Simulation summary

Q: What does r²SCAN+rVV10 with HSE06 band edges give for Cd vacancy in MgCdTe2 in P-4m2 (remark: further charges may be stable)?
A: The full width at half maximum of the emission band at 300 K for electron capture at charge -1 is 0.36 eV.

Q: What does r²SCAN give for Tb₃GaO₆ in Cmc2₁, orthorhombic?
A: The electron–LO-phonon coupling constant α_e is 1.79, the stabilisation energy of the electron polaron is 120 meV, the polaron mass for electrons is 0.64 m_0, the Fröhlich coupling constant α for holes is 4.53, the binding energy of the hole polaron is 317 meV and the effective longitudinal optical phonon frequency is 66 meV.

Task: estimate the r²SCAN+U result for a neutral O-site vacancy in trititanium pentoxide (Ti₃O₅) in C2/m, monoclinic.
Answer: vacancy-induced change in total magnetic moment 0.00 μB

Task: estimate the r²SCAN+rVV10 result for NiAl(110) on Ta-ended TaN(0001) (tungsten carbide structure).
Answer: ideal work of separation 4.67 J/m^2, work of adhesion W_ad (at most 2γ_metal) 4.00 J/m^2, contact angle 0 deg and interfacial distance 2.26 Å

Q: What does r²SCAN+rVV10 give for Ba₈P₅Se in I4̄, tetragonal?
A: The partial DOS of Ba 5d states at E_F per eV and Ba atom is 0.23, the partial DOS of P 3p states at E_F per eV and P atom is 1.68 and the partial DOS of Se 4p states at E_F per eV and Se atom is 0.11.

Q: What does HSE06 give for CuPd₃O₄ in Pmna, orthorhombic?
A: The computed minimum vertical gap between the valence and conduction bands is 1.81 eV and the computed band gap with SOC is 1.68 eV.

Task: estimate the r²SCAN result for Ba₂Ta₆O₁₅(SeO₃)₂ in C2/m, monoclinic (300 K).
Answer: κ_L along a in a single 100 nm grain 1.9 W/m·K, grain-interior phonon thermal conductivity parallel to b at 100 nm grain size 2.3 W/m·K and lattice thermal conductivity along the c axis within a single 100 nm grain 1.3 W/m·K

Task: estimate the r²SCAN result for Y3MgAlS7 in P63.
Answer: effective mass of conduction electrons within the a–b plane 2.8 m_0 and electron effective mass m_e* along the c direction 0.93 m_0

Q: What does HSE06 give for Ag2Ni3(HPO4)(PO4)2 in Ima2?
A: The largest unsigned sphere-projected magnetic moment among nickel sites is 1.74 μB.

Q: What does HISS give for BeO in P42/mnm (+3% uniaxial strain along [100])?
A: The computed energy band gap is 10.18 eV.
In the lab, unstrained BeO (P63mc) shows a band gap of 10.6 eV.

Q: What does r²SCAN+rVV10 give for Ba₂CuZrTe₅ in Cmc2₁, orthorhombic?
A: The Ba 5p orbital occupancy per atom is 6.0, the barycentre of the filled part of the Ba 5p band referenced to the Fermi energy is -12.98 eV, the Cu 3d orbital occupancy per atom is 9.7, the barycentre of the filled part of the Cu 3d band referenced to the Fermi energy is -2.47 eV, the Zr 4d orbital occupancy per atom is 2.8 and the Te 5s orbital occupancy per atom is 1.8.

Task: estimate the LDA result for InAsS in Pnma.
Answer: computed energy band gap 0.74 eV